Computed values

WTeO6 [Cmmm] was studied in PET-MAD-S 1.6 (machine-learned potential), where its unit cell volume equals 706.3 Å³ and its number of formula units Z equals 6.
GeP$_4$SiZn$_2$ [Pc] was studied in DFT (PBEsol), where its unit cell volume equals 307.6 Å³, its number of atoms in the cell equals 16 and its volume per atom equals 19.23 Å³.
Co$_{12}$Ni$_9$Te$_4$ [Cmcm] was studied in r2SCAN meta-GGA, where its unit cell volume equals 1434 Å³, its number of atoms in the cell equals 100 and its volume per atom equals 14.34 Å³.
3R-niobium diselenide was studied in r2SCAN+D3(BJ), where its unit cell volume (hexagonal axes) equals 198.4 Å³, its number of atoms in the cell equals 9 and its volume per atom equals 22.04 Å³.
Within PET-OMat-S (machine-learned potential), In3AlSb4 [P2/m] is found to have a unit cell volume (8 atoms) of 223.4 Å³.
Within DFT (PBEsol), Sc2YLuO6 [P3m1] is found to have a unit cell volume (Z = 1) of 118.2 Å³ and a volume per atom of 11.82 Å³.
Ni$_3$Si$_2$Ta [C2/m] was studied in DFT (PBEsol), where its unit cell volume (36 atoms) equals 440.3 Å³.
As$_2$BeCs$_4$ [R$\bar{3}$m] was studied in r2SCAN meta-GGA, where its unit cell volume (hexagonal axes, 21 atoms) equals 914.8 Å³.
Within r2SCAN meta-GGA, Au$_2$Ba$_3$ [R$\bar{3}$] is found to have a unit cell volume (hexagonal axes) of 1715 Å³, a number of atoms in the cell of 45 and a volume per atom of 38.11 Å³.
Bi$_3$Cl$_4$EuO$_4$ [Pmm2] was studied in r2SCAN+rVV10, where its unit cell volume equals 220.2 Å³ and its number of atoms in the cell equals 12.
C$_{10}$H$_8$BrNO$_2$S [P$\bar{1}$] was studied in r2SCAN+D3(BJ), where its unit cell volume (46 atoms) equals 533.7 Å³.
Within r2SCAN+D4, B$_{18}$LiN$_{18}$ [C2/m] is found to have a unit cell volume of 643.1 Å³, a number of formula units Z of 2 and a volume per atom of 8.690 Å³.
Within PET-OMAD-S (machine-learned potential), Hf$_2$MoN$_3$ [P$\bar{3}$m1] is found to have a unit cell volume (6 atoms) of 65.41 Å³.
ClF$_2$Ho [P4$_2$/mnm] was studied in r2SCAN+rVV10, where its unit cell volume equals 327.4 Å³, its number of atoms in the cell equals 16 and its volume per atom equals 20.46 Å³.
Cd$_4$Se$_3$Te [Pmm2] was studied in r2SCAN+rVV10, where its unit cell volume equals 238.7 Å³ and its number of formula units Z equals 1.
Within r2SCAN meta-GGA, CuZn2AlS4 [I-4] is found to have a unit cell volume of 303.2 Å³ and a number of atoms in the cell of 16.